Simulation summary

DFT-r2SCAN gives 1T-MnSe<sub>2</sub> (biaxially strained by +2.25% in the (0001) plane, cell otherwise fixed) an average DOS within approximately ±0.2 eV of the Fermi level of 0.274 states/eV per atom, a Fermi velocity averaged over the Fermi surface of 4.445 10⁵ m/s, a spin polarization P close to the Fermi level of 78.09 % and a max. atomic spin moment m<sub>s</sub> of 3.509 Bohr magnetons. As measured, unstrained MnSe2 (cubic, Pa-3) has an ordered moment of 5 μB (for Mn, 4.2 K). DFT (LDA) predicts that AsRhSr [P6<sub>3</sub>/mmc, no. 194] has an average DOS within approximately ±0.2 eV of the Fermi level of 0.900 states/eV per atom. SCAN predicts that B<sub>3</sub>N<sub>2</sub>Sb [P3m1, no. 156] has an average DOS within approximately ±0.2 eV of the Fermi level of 0.146 states/eV per atom. r2SCAN+SOC predicts that ScCu2Ga4 [R-3m] has an average DOS within approximately ±0.2 eV of the Fermi level of 0.263 states/eV per atom. DFT-HSE06 gives a slab model of the (11-20) surface of Ir<sub>2</sub>MgZn<sub>6</sub> (t<sub>film</sub> ≈ 7 Å, surface ∥ parent {10-10}_hex, In replacing the outermost Zn) an average DOS within approximately ±0.2 eV of the Fermi level of 0.310 states/eV per atom. HSE03 predicts that Mg4CuGa [I422] (+3% biaxial strain in the (100) plane, other dimensions held) has an average DOS within approximately ±0.2 eV of the Fermi level of 0.337 states/eV per atom, an E<sub>strained</sub> − E<sub>unstrained</sub> of 10.77 meV/atom and an average in-plane normal stress (+ tensile, − compressive) of 2.751 GPa. DFT-PBEsol predicts that Cu<sub>2</sub>Ge<sub>4</sub>VZr [P4mm, no. 99] has an average DOS within approximately ±0.2 eV of the Fermi level of 0.287 states/eV per atom, a G<sub>Hill</sub> of 85.19 GPa, a modulus of elasticity (Hill average) of 211.9 GPa, a c<sub>11</sub> of 233.4 GPa, a c<sub>12</sub> of 98.11 GPa and a c<sub>13</sub> of 92.94 GPa. DFT (LDA) predicts that the (10-10) surface of BaIrRh2In4 [R-3m] (3.9 Å film) (remark: doubtful) has an average DOS within approximately ±0.2 eV of the Fermi level of 0.615 states/eV per atom. DFT-PBEsol gives the (001) MoSi<sub>4</sub>Ti surface [C2/m, no. 12] (7.1 Å slab) an average DOS within approximately ±0.2 eV of the Fermi level of 0.548 states/eV per atom. DFT-HSE06 predicts that ordered Co<sub>2</sub>Hf<sub>0.5</sub>Ti<sub>0.5</sub>Si<sub>2</sub> [Cmmm, no. 65] has an average DOS within approximately ±0.2 eV of the Fermi level of 0.317 states/eV per atom. AM05 gives In<sub>4</sub>Ni<sub>2</sub>Pt [R-3m, no. 166] an average DOS within approximately ±0.2 eV of the Fermi level of 0.570 states/eV per atom. DFT-HSE06 gives MnCu4S5 [I-4] (-2% biaxial strain in the (001) plane) an average DOS within approximately ±0.2 eV of the Fermi level of 0.253 states/eV per atom, a spin polarization P close to the Fermi level of 94.91 % and a max. atomic spin moment m<sub>s</sub> of 3.255 Bohr magnetons.